KO$_3$Sb in R$\bar{3}$, No. 148 | rev-vdW-DF2 | total magnetic moment 0.00 μB per formula unit
Ni$_{11}$Se$_2$Ta$_3$ in I4/mmm, No. 139 | r2SCAN+rVV10 | total magnetic moment 0.00 μB per formula unit
Fe$_3$Na$_3$O$_8$Pt in R$\bar{3}$m, No. 166 | PBE (remark: not the ground state; doubtful: the cells may be in different spin or electronic states, so their differences needn't come from the stated change) | total magnetic moment 14.12 μB per formula unit
PaSn in Immm | r2SCAN+rVV10 | total magnetic moment 0.00 μB per formula unit